Computed values

At the r2SCAN meta-GGA level, LiScS2 (C2) shows a ρ_calc of 2.71 g/cm^3, a ΔE vs. competing phases of 18 meV/atom and a cohesive energy per atom of 4.88 eV atom⁻¹.
At the DFT (PBE) level, K2NiCl6 (Fm-3m) shows a ρ_calc of 2.46 g/cm^3, a ΔE vs. competing phases of -63 meV/atom and a cohesive energy per atom of 2.86 eV atom⁻¹.